NaLi3MnN3 (R-3) was studied in r²SCAN, where its cell volume V (hexagonal axes, 48 atoms) equals 518.9 Å³ and its volume per atom equals 10.81 Å³.
Zr2RhIrBi2 intermetallic (P-4m2) was studied in r2SCAN+D4, where its cell volume equals 131.6 Å³ and its number of formula units Z equals 1.